1. AgCuIn₂Se₄ [I-4, No. 82], under +4.5% shear between [001] and [100]: PBEsol strain energy 4.043 meV atom⁻¹, shearing stress 1.137 GPa